First-principles data

| Compound | Space group | System | Functional | Remark | Result | experimental value |
|---|---|---|---|---|---|---|
| BaTiN2 | P4/nmm | - | HSE06 | - | ε_∞ 6.72; refractive index (RI) 2.59; refractive index anisotropy (Δn) 0.144; R (below E_g) 0.196; electronic dipole polarizability 10.0 Å³ per formula unit | - |
| bcc Mo(100) on a rock-salt MgO(100) substrate, lattice match 2 | - | - | r²SCAN+rVV10 | - | d_min (film–substrate) 2.32 Å; interface dipole (ID) 2.70 eV | - |
| orthorhombic Au1 Mg3 Pd4 | #47 | - | r2SCAN | - | formation enthalpy -0.64 eV/atom | - |
| monoclinic Ge1 Sc6 Te5 | #12 | - | r2SCAN | - | DOS(E_F) 0.64 per eV per atom | - |
| triclinic Se1 Te1 | #1 | - | r²SCAN+SOC | The undoped crystal's own electrons and holes change the coefficient by 10 μV/K or more up to 10¹⁸ per cm³ at 600 K and up to 10¹⁹ at 900 K, and the second set's often at heavier doping and lower temperature too. Those values hang on the gap, and on giving electrons and holes the same relaxation time. r2SCAN usually makes a gap too narrow. HSE06 gives these bands a gap of 0.86 eV | 300 K undoped thermopower along the axis of third-highest σ -375 μV K⁻¹ | - |
| monoclinic ordered Cs0.5K0.5GeH3 | #6 | - | HSE06 | - | atomic volume 20.1 Å³/atom | - |
| rhombohedral Ba1 O6 Sb1 Sc1 Sr1 | #146 | on the lattice of BaSrScBiO6 | PBEsol | - | C11 151.3 GPa; C12 140.0 GPa; C13 60.95 GPa; C33 227.3 GPa; C44 -20.67 GPa | - |
| orthorhombic La1 Zn2 | #74 | - | r2SCAN | - | magnitude of e²qQ/h at the Zn site 4.78 MHz; highest Zn NQR frequency 1.40 MHz | - |
| orthorhombic Pt3 Sn2 | #63 | - | r2SCAN | - | Re(ε) at 633 nm -1.1; imaginary permittivity ε″ at 633 nm 17 | - |
| orthorhombic Ge2 Zr1 (001) surface | #63 | terminated by a half-occupied layer of Ge2 Zr1, with Ge2 Zr1 beneath | r2SCAN | - | vacuum work function 4.38 eV | - |
| rhombohedral Dy1 S2 Tl1 | #166 | valence-band holes | HSE06 | - | peak τ-scaled power factor σS²/τ at 300 K 2.8 ×10¹⁰ W/(m K² s); peak τ-scaled power factor σS²/τ at 600 K 7.7 ×10¹⁰ W/(m K² s); peak τ-scaled power factor σS²/τ at 900 K 14 ×10¹⁰ W/(m K² s) | - |
| tetragonal Co1 Fe2 Pt1 | #123 | - | r2SCAN | - | calculated density 11.96 g/cc; E_hull (compound itself excluded from the hull) 62 meV atom⁻¹; crystal binding energy relative to isolated atoms 5.15 eV/atom; electronic DOS g(E_F) 0.46 per eV per atom | - |
| rhombohedral KPrTe2(10-14) covered by cubic LuPd(110) | - | - | r²SCAN+rVV10 with HSE06 band edges | this method failed a lab check: a barrier's change between two metals on one substrate; 4f levels left out | Schottky barrier height for electrons 0.21 eV; Schottky barrier height for holes 1.39 eV | - |
| alpha-As2Te3 (001) surface | - | As-terminated, with Te beneath, from the bulk band edges | HSE06 | - | surface IP 4.88 eV | - |
| Sr2FeUO6 | P21/c | - | r²SCAN+U | - | shear modulus of elasticity 46 GPa; Young's modulus 123 GPa | - |
| Y3ScP4 | Cmmm | - | r2SCAN | - | DOS(E_F) 0.080 per eV per atom | - |
| tetragonal Ba2 Bi2 La2 P1 | #139 | - | r²SCAN+rVV10 | - | magnitude of e²qQ/h at the La site 145 MHz; highest La NQR frequency 30.8 MHz; V_zz at the Bi nucleus -19.9 ×10²¹ V/m²; (V_xx − V_yy)/V_zz at the Bi site 0.00; magnitude of e²qQ/h at the Bi site 203 MHz; highest Bi NQR frequency 33.9 MHz | - |
| tetragonal F5 Sr1 Y1 | #123 | - | PBEsol | - | ε_s 17.1 | - |
| alpha-PbO2-type SnO2 | #60 | tin vacancy | r²SCAN with HSE06 band edges | - | transition level (3-/4-) above E_v 2.84 eV | - |
| hexagonal Ga2 H3 O9 P3 | #176 | at 600 K | r2SCAN | - | ω at 50% κ_ph accumulation (100 nm grains) 56 cm-1; ω at 90% κ_ph accumulation (100 nm grains) 256 cm-1 | - |
| zinc blende GaN | #216 | -3% biaxial strain in the (110) plane, other dimensions held | HSE06+BSE | - | refractive index n at 589 nm with electron-hole interaction 2.436 | unstrained GaN (zincblende, F-43m): refractive index 2.3 (at 1550 nm) |
| Sc5TiNi6 | Immm | - | r2SCAN | - | Re(ε) at 633 nm -0.08; imaginary permittivity ε″ at 633 nm 9.1 | - |
| Ce(001) on a CaF2(110) substrate | - | - | r²SCAN+rVV10 with HSE06 band edges | - | Schottky barrier height for electrons 2.39 eV | - |
| tetragonal Al2 Ba1 S4 | #125 | at 600 K | r²SCAN+rVV10 | - | cubic anharmonic force as a percentage of the harmonic force at classical thermal displacements 23; percent 4-phonon contribution to τ⁻¹ of heat-carrying phonons 16; Wigner coherence term as a percentage of total κ_L 6 | - |
| orthorhombic Au1 Ca6 Cu2 | #71 | - | r2SCAN | - | atomic volume 28.6 Å³/atom | - |
| triclinic Bi2 F12 Zn1 | #2 | - | r²SCAN+rVV10 | - | mean net atomic charge of Bi from Bader analysis 3.01 e; mean net atomic charge of Zn from Bader analysis 1.58 e; mean net atomic charge of F from Bader analysis -0.63 e | - |
| NiAs-type VP | - | - | r2SCAN | - | log-log slope of magnetic moment versus volume 3.04; hydrostatic bulk modulus 112 GPa | - |
| BaAlIO6 | P312 | - | r2SCAN | - | formation enthalpy -1.95 eV/atom | - |
| rhombohedral Ga1 Mn3 Zr2 | #166 | - | r2SCAN | - | Drude plasma frequency 2.00 eV; r.m.s. Fermi speed 1.91 ×10⁵ m/s; interconnect figure of merit ρλ 25.1 ×10⁻¹⁶ Ω m² | - |
| tetragonal Cu1 Ir1 Zr4 | #123 | - | r2SCAN | - | average Bader volume of Zr 17.7 Å^3; average Bader volume of Ir 24.7 Å^3; average Bader volume of Cu 20.1 Å^3 | - |
| triclinic Ge2 S5 Sn1 Te1 | #1 | - | r²SCAN+D3(BJ) | - | lowest q = 0 optical phonon frequency ν_opt (minus sign if imaginary) 76.30 cm-1 | - |
| monoclinic K2 Np1 O6 | #12 | - | r2SCAN | - | convex hull distance ΔE_hull 113 meV atom⁻¹; crystal binding energy relative to isolated atoms 4.58 eV/atom; calculated density 4.01 g/cc; ΔH_f (incl. SOC) -2.039 eV/atom | - |